compound  symmetry  functional  remark  result
Pd2ZrIn  #225  r²SCAN  -  net magnetic moment 0.00 μB per formula unit
Ba2ZnGa  #11  r²SCAN  the magnetic order is undecided  magnetic moment 0.57 μB/formula unit
Pr3Y2Pt3  #193  r²SCAN  4f moments left out  total magnetic moment 0.00 μB per formula unit
Ag4CuNi4  #12  GGA-PBEsol  another spin order may be lower  magnetic moment per formula unit 1.54 μB
Ag3Bi7S12  C2/m  r2SCAN+rVV10  -  magnetic moment 0.00 μB/formula unit
MgNiGe2O6  #146  r2SCAN+U  -  total magnetic moment 0.00 μB/formula unit
Ba2BeTiO5  #44  r²SCAN  -  total magnetic moment per formula unit 0.00 μB
SrTh3N4  #166  r²SCAN  -  total magnetic moment per formula unit 0.00 μB
Pb2Ti7SnO20  #35  r2SCAN+rVV10  -  net magnetic moment 0.00 μB/formula unit
Bi2O2S  #58  r²SCAN  -  magnetic moment per formula unit 0.00 μB
VTi5Al2  #166  r²SCAN  another spin order may be lower  total magnetic moment 4.04 μB per formula unit
FeSc4I4  #72  r2SCAN+rVV10  -  magnetic moment 0.00 μB/formula unit
Ge3TeS2  #156  vdW-DF3-opt2  -  net moment per formula unit 0.00 μB
LiLaMg2  Cmcm  r²SCAN  -  net moment 0.00 μB/formula unit
Cs3CeF6  #225  r²SCAN  -  magnetic moment 1.0 μB per formula unit
Co3Mn2Pd2Ni  #115  v2-sregTM  another spin order may be lower  total magnetic moment per formula unit 14.18 μB
AgMn3F10  #70  r²SCAN  another spin order may be lower  total magnetic moment per formula unit 12.00 μB
Co6Sn2B  #225  r²SCAN  -  magnetic moment per formula unit 0.00 μB
AgTaI6  #148  r2SCAN+rVV10  -  magnetic moment 0.00 μB per formula unit
UAuGa  P63/mmc  r²SCAN  other calculations of this phase find no net moment  net moment 3.05 μB/formula unit
CaTe3  #123  r2SCAN+rVV10  -  total spin moment 0.00 μB per formula unit
Zn2Ti3O8  P4332  r²SCAN  -  total spin moment 0.00 μB/formula unit
Dy4Ir7Sn6  #166  r²SCAN  4f moments left out  magnetic moment per formula unit 0.00 μB
Ti2VO4  #15  r2SCAN+U  -  total spin moment per formula unit 0.00 μB